Within r2SCAN+rVV10, CsHgI2Br (Pmm2) is found to have a cell volume (Z = 1) of 202.7 Å³.

cubic GaS8V4 was studied in r²SCAN, where its cell volume equals 913.6 Å³, its number of atoms in the cell equals 52 and its volume per atom equals 17.57 Å³.

La2MnPd3Ge4 (P-4m2) was studied in r²SCAN, where its cell volume (10 atoms) equals 196.3 Å³ and its volume per atom equals 19.63 Å³.

Within SevenNet-0 (machine-learned potential), CuGeRh2 (Fm-3m) is found to have a cell volume (Z = 4) of 216.8 Å³.

CuRh3Zn2 (Cmmm) was studied in r²SCAN, where its cell volume (Z = 4) equals 314.9 Å³.

HgInSr3 (Cmcm) was studied in r²SCAN, where its cell volume (20 atoms) equals 743.2 Å³ and its volume per atom equals 37.16 Å³.

Within r²SCAN, As2BaHf (P63/mmc) is found to have a cell volume of 211.2 Å³, a number of atoms in the cell of 8 and a volume per atom of 26.40 Å³.

GaAlN2 (R-3m) was studied in GGA-PBEsol, where its cell volume (hexagonal axes) equals 106.1 Å³ and its number of formula units Z equals 3.

Within HSE12s, AuMg4Rh (P4/mmm) is found to have a cell volume (Z = 1) of 106.8 Å³.

Within rVV10, NbTe4W (Cm) is found to have a cell volume of 326.0 Å³ and a number of atoms in the cell of 12.

K2NiF4-type Ba2S4Zr was studied in GGA-PBE, where its cell volume (Z = 2) equals 394.5 Å³.

Within MACE-MPA-0 (machine-learned potential), In3PAsSb (P3m1) is found to have a cell volume (Z = 1) of 184.2 Å³.

Within r²SCAN, AuMg3 (Pnma) is found to have a cell volume of 330.9 Å³, a number of atoms in the cell of 16 and a volume per atom of 20.68 Å³.

BiAl2Te4 (P4/nnc) was studied in r2SCAN+rVV10, where its cell volume (28 atoms) equals 934.4 Å³.

Within r²SCAN, GeLaV (I4/mmm) is found to have a cell volume of 281.6 Å³, a number of atoms in the cell of 12 and a volume per atom of 23.47 Å³.

Within r2SCAN+rVV10, Hf2Ru6Sc3Zr (Immm) is found to have a cell volume (Z = 2) of 394.1 Å³ and a volume per atom of 16.42 Å³.

tantalum(IV) telluride (P63/mmc) was studied in PBE+D3(BJ), where its cell volume (6 atoms) equals 154.8 Å³.

Within r2SCAN+rVV10, Rb2HfS3 (Cmcm) is found to have a cell volume of 720.5 Å³ and a number of formula units Z of 4.

Within SevenNet-0 (machine-learned potential), S4TiZr (Pmmn) (remark: doubtful: it relaxed to a cell whose proportions differ from the given one's by over 8%) is found to have a cell volume of 305.8 Å³ and a number of formula units Z of 2.

Within r2SCAN+U, Al5Cu5GeO12 (Pm) is found to have a cell volume of 466.4 Å³ and a number of atoms in the cell of 46.

Within r²SCAN, Ba2NiO6Ti (R-3m) is found to have a cell volume (hexagonal axes, Z = 6) of 766.8 Å³.

AlN3ScY (P-3m1) was studied in DFT-LDA, where its cell volume equals 131.7 Å³ and its number of atoms in the cell equals 12.

americium monophosphide (Fm-3m) was studied in r²SCAN, where its cell volume (8 atoms) equals 189.7 Å³.

PbLaGaS4 (P21) was studied in r²SCAN, where its cell volume equals 369.7 Å³, its number of atoms in the cell equals 14 and its volume per atom equals 26.41 Å³.